First-principles data

PET-OMat-S (machine-learned potential) gives HfRu2Cd [P4/mmm] a unit cell volume (Z = 1) of 66.65 Å³ and a volume per atom of 16.66 Å³.
r²SCAN+rVV10 gives monoclinic Hf12Ta2CdGa4C8Bi4 [P2/m, monoclinic] a unit cell volume (31 atoms) of 561.4 Å³.
DFT-LDA gives cubic AuCu4Sb [F-43m, cubic] a unit cell volume (24 atoms) of 326.9 Å³.
MACE-MPA-0 (machine-learned potential) predicts that anatase titanium(IV) oxide has a unit cell volume (Z = 4) of 141.7 Å³ and a volume per atom of 11.81 Å³.